First-principles data

Formula  System  Functional  Remark  Pair binding energy for (Nb_Zr-Va_Zr)^+ formed from Nb_Zr^+ + Va_Zr^0 (isolated defects minus complex) [eV]
baddeleyite (ZrO2)  Nb substitutional on Zr complexed with a vacant Zr site  PBE0  the host may rearrange around Nb_Zr–v_Zr(+1); the host may rearrange around v_Zr(0); v_Zr can rearrange into a lower defect  0.21